Simulation summary

| compound | space group | functional | remark | result |
|---|---|---|---|---|
| GeSi2P4 | P2_1/m | DFT-PBEsol | - | unit-cell volume 306.7 Å³; number of atoms in the cell 14 |
| Zn3Ge3P3SbAs2 | Cm | DFT (r2SCAN) | - | unit-cell volume 534.8 Å³; number of formula units Z 2; volume per atom 22.28 Å³ |
| InHfS2 | R-3m | r²SCAN+rVV10 | - | unit-cell volume (hexagonal axes) 278.8 Å³; number of atoms in the cell 12 |
| La6PAs5 | C2/m | DFT-PBEsol | - | unit-cell volume (24 atoms) 676.8 Å³ |
| Ti3Cu5 | P4/mmm | EAM (force field) | doubtful: it relaxed to a cell whose proportions differ from the given one's by over 8% | unit-cell volume (8 atoms) 112.8 Å³ |
| InGa5Al2P8 | I-4 | GFN1-xTB (tight binding) | - | unit-cell volume 719.6 Å³; number of atoms in the cell 32; volume per atom 22.49 Å³ |
| BaCrP2O7 | P-1 | SevenNet-0 (machine-learned potential) | - | unit-cell volume (Z = 2) 302.6 Å³ |
| KLiCu2Cl4 | I222 | MACE-MPA-0+D3(BJ) (machine-learned potential) | - | unit-cell volume 370.0 Å³; number of formula units Z 2; volume per atom 23.12 Å³ |
| A15 Ta3Sb | - | DFT (r2SCAN) | - | unit-cell volume 146.3 Å³; number of formula units Z 2 |
| Ca4BiSe2I | I4/mmm | TPSSh | - | unit-cell volume (Z = 2) 486.7 Å³; volume per atom 30.42 Å³ |
| Li4ZnP2 | R3m | DFT (r2SCAN) | - | unit-cell volume (hexagonal axes, 21 atoms) 296.1 Å³ |
| cinnabar (mercury(II) sulfide) | - | rev-vdW-DF2 | - | unit-cell volume 144.9 Å³; number of formula units Z 3 |